Calculations on trigonal Sn4TiS4Se6 (P3m1) with rVV10 yield a unit cell volume (15 atoms) of 373.5 Å³.

Calculations on BaBi2S4 (R-3m) with r2SCAN+rVV10+SOC yield a unit cell volume (hexagonal axes) of 582.7 Å³ and a number of formula units Z of 3.

With EAM (force field), we obtain for orthorhombic CoAg (Cmmm) a unit cell volume (4 atoms) of 57.20 Å³ and a volume per atom of 14.30 Å³.

Calculations on Li2MgPdO3 (Pmmn) with r²SCAN yield a unit cell volume of 286.4 Å³ and a number of atoms in the cell of 28.

Calculations on rhombohedral MgCdSTe (R3m) with r²SCAN yield a unit cell volume (hexagonal axes, 12 atoms) of 345.3 Å³.

With r²SCAN, we obtain for monoclinic Sc4Ga5Si3 (Cm) a unit cell volume (24 atoms) of 424.7 Å³.

Calculations on Au2ZnSiSe4 (I-4) with LDA yield a unit cell volume of 364.3 Å³, a number of atoms in the cell of 16 and a volume per atom of 22.77 Å³.

Calculations on NbV (Pm-3m) with PBE yield a unit cell volume of 31.95 Å³ and a number of formula units Z of 1.

Calculations on orthorhombic AgF2 (argentic fluoride) (Immm) with r2SCAN+rVV10 yield a unit cell volume of 81.60 Å³ and a number of atoms in the cell of 6.

With PBE, we obtain for monoclinic CrAsS4 (P2/c) a unit cell volume (Z = 2) of 277.1 Å³.

Calculations on orthorhombic Ga3S4 (Pnnm) with r2SCAN+rVV10 yield a unit cell volume of 660.5 Å³ and a number of formula units Z of 4.

Calculations on monoclinic Be2MgZnGe4N8 (Pm) with SevenNet-0 (machine-learned potential) yield a unit cell volume of 170.2 Å³ and a number of atoms in the cell of 16.

Calculations on Ba3La4O9 (R32) with PBEsol yield a unit cell volume (hexagonal axes, Z = 3) of 923.7 Å³.

Calculations on rhombohedral Li2FeO3 (R3) with r2SCAN+U yield a unit cell volume (hexagonal axes) of 310.3 Å³ and a number of atoms in the cell of 36.

Calculations on tetragonal Zn2Sc2S5 (I4/mmm) with r2SCAN+rVV10 yield a unit cell volume (Z = 2) of 340.2 Å³.

Calculations on tetragonal Cs5CoSO2 (P4/mmm) with PBEsol yield a unit cell volume of 305.8 Å³ and a number of atoms in the cell of 9.